1. CuMg4O5 (I4/m): r²SCAN+rVV10 cell volume V 185.8 Å³, number of formula units Z 2, volume per atom 9.290 Å³
2. kesterite Ag2ZnSiS4: HSE cell volume V 337.2 Å³, number of atoms in the cell 16, volume per atom 21.08 Å³
3. PbZrN2 (I-42d): OFR2 cell volume V 293.4 Å³, number of formula units Z 4
4. brownmillerite Sr2In2O5 (Ima2): GGA-PBEsol cell volume V (36 atoms) 555.2 Å³
5. TiNb2MoO6 (R3): GGA-PBEsol cell volume V (hexagonal axes, 30 atoms) 327.6 Å³
6. theta-TaN: r²SCAN cell volume V 21.63 Å³, number of formula units Z 1
7. w-InN: PET-MAD-S 1.6 (machine-learned potential) cell volume V 62.18 Å³, number of atoms in the cell 4, volume per atom 15.54 Å³
8. Na4TiSe4 (C2/c): r²SCAN+rVV10 cell volume V (Z = 16) 3576 Å³
9. Fe3Br2Cl6 (P1): r²SCAN cell volume V 279.9 Å³, number of formula units Z 1
10. CdZnAs4 (F222): r²SCAN cell volume V 560.9 Å³, number of formula units Z 4
11. Nb3V3Ru2 (R3m): r²SCAN+rVV10 cell volume V (hexagonal axes) 358.2 Å³, number of formula units Z 3
12. Co5Al (Cmmm): r²SCAN cell volume V (12 atoms) 135.2 Å³
13. TiSeS (Imma): r²SCAN cell volume V (Z = 8) 506.9 Å³
14. rock-salt InSb (Fm-3m): GGA-PBEsol cell volume V (Z = 4) 219.2 Å³
15. WSI (F-43m): r²SCAN+rVV10 cell volume V (Z = 16) 1112 Å³
16. CuAl3 (C2/m): r²SCAN cell volume V 117.5 Å³, number of formula units Z 2, volume per atom 14.69 Å³
17. Co2NiSi6 (I4/mmm): GFN1-xTB (tight binding) cell volume V 251.9 Å³, number of formula units Z 2
18. Ba8AgO2 (C2/c): r²SCAN+rVV10 cell volume V (44 atoms) 2240 Å³
19. TaNbCo3Ag (R3m): DFT-LDA cell volume V (hexagonal axes) 236.4 Å³, number of atoms in the cell 18
20. ZnCd2Al3Bi3S3 (Cm): r²SCAN+D3(BJ)-ATM cell volume V 654.9 Å³, number of formula units Z 2
21. Ba3WO6 (R-3): vdW-DF3-opt1 cell volume V (hexagonal axes, 60 atoms) 1095 Å³
22. Mn3Co2IrSi6 (C2/m): HSE cell volume V (24 atoms) 258.0 Å³
23. Ag2In (Pmmn): GGA-PBEsol cell volume V (Z = 2) 110.8 Å³
24. ZrIrSi (Pnma): r²SCAN+rVV10 cell volume V 191.1 Å³, number of atoms in the cell 12
25. InGa3Al4Sb8 (R3m): PET-OMat-S (machine-learned potential) cell volume V (hexagonal axes) 1483 Å³, number of formula units Z 3, volume per atom 30.90 Å³
26. B2 ScCu: GGA-PBEsol cell volume V (2 atoms) 33.03 Å³
27. LaNi4Al (Cmmm): r²SCAN cell volume V (Z = 2) 175.4 Å³
28. Zn3As2 (R-3c): TM cell volume V (hexagonal axes, Z = 6) 533.2 Å³
29. KRbMgZn2Se4 (Cm): r²SCAN-L cell volume V (Z = 2) 463.3 Å³
30. Zr3PdNi3As4 (Pm): GGA-PBEsol cell volume V 178.6 Å³, number of atoms in the cell 11, volume per atom 16.23 Å³
31. Nb3VCr2Co2 (Fmm2): PET-OMat-S (machine-learned potential) cell volume V (Z = 4) 451.0 Å³
32. Hf2TiN (P63/mmc): HSE cell volume V (8 atoms) 129.3 Å³